Task: estimate the r2SCAN+rVV10 result for Ag6TeS2 [C2/m].
Answer: electronic density of states N(EF) with SO coupling 0.013 per eV per atom

Task: estimate the r²SCAN result for Au2 Ba1 Si1 [I4̄2d].
Answer: electronic density of states N(EF) with SO coupling 0.10 per eV per atom

Task: estimate the r²SCAN result for Ni8 Sn1 Zn2 [C2/m].
Answer: electronic density of states N(EF) with SO coupling 0.74 per eV per atom